Simulation summary

[r2SCAN] Pr3WO6(BO3) (P63, No. 173): CV at 50 K = 46 J/(mol K), CV at 100 K = 115 J/(mol K), CV at 200 K = 206 J/(mol K), CV at 298 K = 256 J/(mol K), CV at 600 K = 315 J/(mol K), CV at 1000 K = 336 J/(mol K)
[r2SCAN+rVV10] YPSe3S (P-1, No. 2): CV at 50 K = 46.8 J/(mol K), CV at 100 K = 88.8 J/(mol K), CV at 200 K = 123.0 J/(mol K), CV at 298 K = 135.0 J/(mol K), CV at 600 K = 145.8 J/(mol K), CV at 1000 K = 148.2 J/(mol K)
[r2SCAN+rVV10] AgCuAl2Te4 (I-4, No. 82): CV at 50 K = 81.6 J/(mol K), CV at 100 K = 136.0 J/(mol K), CV at 200 K = 176.0 J/(mol K), CV at 298 K = 188.0 J/(mol K), CV at 600 K = 196.8 J/(mol K), CV at 1000 K = 198.4 J/(mol K)
[r2SCAN+rVV10] POF (P21, No. 4): CV at 50 K = 15.3 J/(mol K), CV at 100 K = 26.1 J/(mol K), CV at 200 K = 41.7 J/(mol K), CV at 298 K = 52.5 J/(mol K), CV at 600 K = 66.9 J/(mol K), CV at 1000 K = 71.7 J/(mol K)
[r2SCAN] BaLa2O4 (Cmcm, No. 63): CV at 50 K = 40.6 J/(mol K), CV at 100 K = 88.9 J/(mol K), CV at 200 K = 137.9 J/(mol K), CV at 298 K = 155.4 J/(mol K), CV at 600 K = 169.4 J/(mol K), CV at 1000 K = 172.9 J/(mol K)
[r2SCAN] Ba2YBiO6 (C2/m): CV at 50 K = 56 J/(mol K), CV at 100 K = 118 J/(mol K), CV at 200 K = 182 J/(mol K), CV at 298 K = 211 J/(mol K), CV at 600 K = 238 J/(mol K), CV at 1000 K = 245 J/(mol K)
[r2SCAN] titanium monoarsenide (TiAs) (P63/mmc, No. 194): CV at 50 K = 8.4 J/(mol K), CV at 100 K = 25.8 J/(mol K), CV at 200 K = 41.2 J/(mol K), CV at 298 K = 45.6 J/(mol K), CV at 600 K = 48.8 J/(mol K), CV at 1000 K = 49.4 J/(mol K)
[r2SCAN+rVV10] CuInSe2 (P3m1): CV at 50 K = 41.2 J/(mol K), CV at 100 K = 72.4 J/(mol K), CV at 200 K = 91.2 J/(mol K), CV at 298 K = 95.6 J/(mol K), CV at 600 K = 98.8 J/(mol K), CV at 1000 K = 99.2 J/(mol K)